## AuTaSe (Cc)
r2SCAN+rVV10 results
unit cell volume (Z = 32): 1912 Å³

## Sc2W3Ge4 (P21/c)
r²SCAN results
unit cell volume: 296.8 Å³
number of atoms in the cell: 18
volume per atom: 16.49 Å³

## Ru4RhAg (P-6m2)
optPBE-vdW results
volume of the conventional unit cell: 87.64 Å³
number of formula units Z: 1

## LuMgTi4Co6 (I4/mmm)
r²SCAN results
remark: doubtful
unit cell volume: 337.2 Å³
number of atoms in the cell: 24
volume per atom: 14.05 Å³

## K2InMnF6 (Fm-3m)
PBE+U results
unit-cell volume: 690.0 Å³
number of formula units Z: 4

## LiCr3O8 (Pnnm)
r²SCAN results
remark: not the ground state
cell volume V (Z = 2): 278.1 Å³
volume per atom: 11.59 Å³

## Hg2TeO3 (mercury(I) tellurite) (Pma2)
PBE+D3(BJ) results
unit-cell volume: 240.5 Å³
number of atoms in the cell: 12

## Ac2SeTeCl2 (P-3m1)
SevenNet-l3i5 (machine-learned potential) results
unit cell volume (6 atoms): 183.3 Å³

## Ti3SnO (Pm-3m)
MS-B86bl results
remark: doubtful
volume of the unit cell (Z = 1): 74.96 Å³

## SnMoN2 (Ima2)
r2SCAN+rVV10 results
unit-cell volume: 447.0 Å³
number of atoms in the cell: 32

## Cu2In5 (I4/mmm)
GGA-PBE results
unit cell volume (Z = 2): 308.0 Å³

## CdHgBe4S6 (P3m1)
r2SCANh results
cell volume V: 212.6 Å³
number of formula units Z: 1

## Mo2RhPt (P3m1)
GGA-PBEsol results
conventional cell volume (Z = 2): 118.8 Å³

## TaV2Co5 (I4/mmm)
MACE-MPA-0 (machine-learned potential) results
unit-cell volume: 191.8 Å³
number of atoms in the cell: 16

## YbRu2Si2 (I4/mmm)
HSE results
cell volume: 167.2 Å³
number of atoms in the cell: 10
volume per atom: 16.72 Å³

## SnGeO4 (Pmmm)
MACE-MPA-0 (machine-learned potential) results
cell volume: 134.8 Å³
number of formula units Z: 2

## MnCo4Ni3 (P-4m2)
MACE-MPA-0 (machine-learned potential) results
unit cell volume: 89.54 Å³
number of formula units Z: 1

## V3Te (Pm-3m)
r2SCAN+SOC results
unit cell volume: 59.85 Å³
number of formula units Z: 1

## natisite-type lithium vanadyl silicate
r2SCAN+U results
unit-cell volume: 179.1 Å³
number of atoms in the cell: 18

## CoPdPt2Ni4Ge2Si2 (I4mm)
GGA-PBEsol results
cell volume V: 301.0 Å³
number of formula units Z: 2
volume per atom: 12.54 Å³

## InNaO (P4/mmm)
rVV10 results
cell volume (Z = 1): 52.15 Å³

## Na3LiS4 (P-6m2)
GGA-PBE results
volume of the unit cell: 170.8 Å³
number of formula units Z: 1

## Cs2RbAlF6 (Fm-3m)
SevenNet-0 (machine-learned potential) results
cell volume: 777.8 Å³
number of formula units Z: 4
volume per atom: 19.44 Å³

## PbFe12O19 (lead hexaferrite) (P63/mmc)
r2SCAN0 results
volume of the unit cell: 682.2 Å³
number of formula units Z: 2

## Ge3Si5C4 (P3m1)
GGA-PBE results
unit cell volume (12 atoms): 179.5 Å³

## CoSi (P63/mmc)
GGA-PBEsol results
cell volume (Z = 2): 48.11 Å³
volume per atom: 12.03 Å³

## NaPbI3 (Pm-3m)
MS2 results
unit cell volume: 243.3 Å³
number of formula units Z: 1

## W2MoTe4Se2 (P3m1)
r2SCAN+rVV10 results
unit cell volume: 221.8 Å³
number of formula units Z: 1
volume per atom: 24.64 Å³

## CaAg2TiSSe3 (P1)
GGA-PBEsol results
volume of the conventional unit cell: 191.3 Å³
number of formula units Z: 1

## Mg5Sn2Si2 (Cmce)
r²SCAN results
unit cell volume (Z = 4): 763.9 Å³

## Ta2NbW6Os (P4/mmm)
r²SCAN results
volume of the conventional unit cell: 162.8 Å³
number of atoms in the cell: 10
volume per atom: 16.28 Å³

## GeSiO3 (Amm2)
GGA-PBE results
unit-cell volume: 121.8 Å³
number of formula units Z: 2